Formula  Symmetry  Case  Functional  Result  measured
VPd2Pt9  P4/mmm  -  r²SCAN  formation energy relative to the convex hull 9 meV atom⁻¹; atomization energy per atom 5.55 eV atom⁻¹; density of states at the Fermi level 1.28 per eV per atom; band-structure Sommerfeld coefficient γ_band 36.2 mJ/(mol K²); D_calc 18.62 g/cm3; formation enthalpy with spin-orbit coupling -0.215 eV atom⁻¹  -
LaPdGa2  Cmcm  -  PBEsol+DMFT  Sommerfeld coefficient γ 6.036 mJ/(mol K²)  -
RuSnSi2As5  Pca21  -  PET-MAD, harmonic, at constant volume, on a structure that the potential relaxed and DFT didn't  harmonic phonon heat capacity at 298 K calculated with a machine-learned potential 204.3 J/(mol K)  -
Na2RhF6  P-31m  -  harmonic phonons (r2SCAN, with PBEsol+U's Born charges)  upper-to-lower edge frequency ratio of the lowest phonon band gap (r2SCAN, 1 if no gap) 1.2; r2SCAN ZPE 50.2 meV atom⁻¹; r2SCAN phonon entropy S_ph(298 K) 225.9 J/(mol K); harmonic heat capacity at 298 K by r2SCAN 190.8 J/(mol K)  -
FePd5Au4  P4/mmm  -  r²SCAN  formation energy relative to the convex hull 11 meV atom⁻¹; atomization energy per atom 4.01 eV atom⁻¹; density of states at the Fermi level 0.50 per eV per atom; band-structure Sommerfeld coefficient γ_band 11.7 mJ/(mol K²); D_calc 14.51 g/cm3; formation enthalpy with spin-orbit coupling -0.128 eV atom⁻¹  -
MgRh6B5  C2/m  -  r²SCAN  formation energy relative to the convex hull 73 meV atom⁻¹; atomization energy per atom 5.86 eV atom⁻¹; density of states at the Fermi level 0.22 per eV per atom; band-structure Sommerfeld coefficient γ_band 6.4 mJ/(mol K²); D_calc 8.11 g/cm3  -
FePd5P  P4/mmm  -  r²SCAN  formation energy relative to the convex hull 0.0 meV atom⁻¹; atomization energy per atom 4.46 eV atom⁻¹; density of states at the Fermi level 0.26 per eV per atom; band-structure Sommerfeld coefficient γ_band 4.27 mJ/(mol K²); D_calc 10.01 g/cm3  -
Hf3Rh4Ge2Si2  Immm  -  r²SCAN  formation energy relative to the convex hull 4 meV atom⁻¹; atomization energy per atom 6.24 eV atom⁻¹; density of states at the Fermi level 0.43 per eV per atom; band-structure Sommerfeld coefficient γ_band 11.1 mJ/(mol K²); D_calc 11.02 g/cm3; formation enthalpy with spin-orbit coupling -0.967 eV atom⁻¹  -
Sr3S2Se  P-3m1  -  PET-OMAD-S (machine-learned potential)  lowest optical phonon frequency at Γ (imaginary shown as negative) 82.64 cm-1; average linear thermal expansion coefficient at room temperature 13.41 ppm/K; CTE perpendicular to c at room temperature 12.56 ppm/K; linear expansion coefficient α_∥c at room temperature 15.11 ppm/K; Grüneisen constant γ at room temperature 1.340; heat capacity C_p at room temperature 145.74 J/(mol K)  -
TaV2Ge2  P4/mbm  -  PBEsol+DMFT  Sommerfeld coefficient γ 14.555 mJ/(mol K²)  -
ζ-Ti4N3  -  -  r²SCAN  constant-volume heat capacity at 50 K 6.3 J/(mol K); constant-volume heat capacity at 100 K 39.2 J/(mol K); constant-volume heat capacity at 200 K 98.0 J/(mol K); constant-volume heat capacity at 298 K 130.2 J/(mol K); constant-volume heat capacity at 600 K 161.0 J/(mol K); constant-volume heat capacity at 1000 K 169.4 J/(mol K)  -
MoCrP  Pnma  -  r²SCAN  formation energy relative to the convex hull 52 meV atom⁻¹; atomization energy per atom 4.59 eV atom⁻¹; density of states at the Fermi level 0.68 per eV per atom; band-structure Sommerfeld coefficient γ_band 4.83 mJ/(mol K²); D_calc 7.64 g/cm3  -
BaAu4Bi2  I4/mmm  -  r2SCAN+rVV10  formation energy relative to the convex hull 137 meV atom⁻¹; atomization energy per atom 3.49 eV atom⁻¹; density of states at the Fermi level 0.36 per eV per atom; band-structure Sommerfeld coefficient γ_band 6.02 mJ/(mol K²); D_calc 12.79 g/cm3; formation enthalpy with spin-orbit coupling -0.220 eV atom⁻¹  -
Zr3CrCo8  R3m  -  r²SCAN  formation energy relative to the convex hull 38 meV atom⁻¹; atomization energy per atom 5.03 eV atom⁻¹; density of states at the Fermi level 1.01 per eV per atom; band-structure Sommerfeld coefficient γ_band 28.4 mJ/(mol K²); D_calc 8.14 g/cm3  -
CoInSn4  P4/mmm  fixed CoAuSn4 cell  PBEsol+DMFT  Sommerfeld coefficient γ 8.124 mJ/(mol K²)  -
HfZr2  Pnma  -  r²SCAN  formation energy relative to the convex hull 40 meV atom⁻¹; atomization energy per atom 5.90 eV atom⁻¹; density of states at the Fermi level 0.71 per eV per atom; band-structure Sommerfeld coefficient γ_band 5.04 mJ/(mol K²); D_calc 8.64 g/cm3; formation enthalpy with spin-orbit coupling 0.008 eV atom⁻¹  -
Ca8Ag2In  Cm  -  r²SCAN  formation energy relative to the convex hull 45 meV atom⁻¹; atomization energy per atom 2.48 eV atom⁻¹; density of states at the Fermi level 0.85 per eV per atom; band-structure Sommerfeld coefficient γ_band 21.9 mJ/(mol K²); D_calc 2.99 g/cm3  -
CrSi2-type NbGe2  -  -  r²SCAN  equilibrium volume at room temperature 16.33 A^3/atom; ρ(300 K) 8.07 g/cm3; bulk modulus K_0 in the static approximation 153 GPa; bulk modulus K at T = 0 K 151 GPa; bulk modulus K at room temperature 147 GPa; constant-pressure heat capacity at room temperature 72.3 J/(mol K)  density 8.295 g/cm³ (CrSi2 type, X-ray density)
(100)-oriented RuCoNi surface  C2/m  10.5 Å slab  PBEsol+DMFT  Sommerfeld coefficient γ 32.58 mJ/(mol K²)  -
Hf4Fe  I4/m  (100) surface, 11.5 Å film  PBEsol+DMFT  Sommerfeld coefficient γ 15.730 mJ/(mol K²)  -
La2Sc2In2O  I4/mmm  -  r²SCAN  formation energy relative to the convex hull 0.0 meV atom⁻¹; atomization energy per atom 4.73 eV atom⁻¹; density of states at the Fermi level 0.26 per eV per atom; band-structure Sommerfeld coefficient γ_band 4.27 mJ/(mol K²); D_calc 5.84 g/cm3  -
NiB  Pnma  -  PBEsol+DMFT  Sommerfeld coefficient γ 2.036 mJ/(mol K²)  -
Ti3SiO  Cmcm  -  a learned potential, quasi-harmonic to first order, at constant pressure, without any electrons' part, on a structure that the potential relaxed and DFT didn't  heat capacity at constant pressure at 300 K by a learned potential 104.5 J/(mol K)  -
Mg6Ag5In  Immm  -  r²SCAN  formation energy relative to the convex hull 4 meV atom⁻¹; atomization energy per atom 2.45 eV atom⁻¹; density of states at the Fermi level 0.25 per eV per atom; band-structure Sommerfeld coefficient γ_band 7.1 mJ/(mol K²); D_calc 5.93 g/cm3  -